{"formula": "CaCd(SeCN)4", "sg": "C2", "xc": "r²SCAN", "unit cell volume (Z = 2) [Å³]": 593.6}
{"formula": "intermetallic Mn3Pt5", "sg": "Cmmm", "xc": "r²SCAN", "unit cell volume (16 atoms) [Å³]": 237.6, "volume per atom [Å³]": 14.85}
{"formula": "PbCdS2", "sg": "P4/mmm", "xc": "LDA", "cell volume V (4 atoms) [Å³]": 88.86}
{"formula": "MgZnSiO4", "sg": "Imma", "xc": "r²SCAN", "unit cell volume [Å³]": 266.3, "number of formula units Z": 4, "volume per atom [Å³]": 9.511}